Computed values

| formula | symmetry | functional | result |
|---|---|---|---|
| SrScF5 | C2/c | r2SCAN+rVV10 | cell volume (Z = 4) 472.6 Å³ |
| PdBi2 | Fm-3m, no. 225 | r2SCAN+rVV10 | cell volume (12 atoms) 310.3 Å³ |
| Cs2RbAs | P63/mmc, no. 194 | r2SCAN+rVV10 | cell volume 358.2 Å³; number of atoms in the cell 8 |
| SrGa2Te4 | I422 | r2SCAN+D3(BJ) | cell volume 455.8 Å³; number of formula units Z 2 |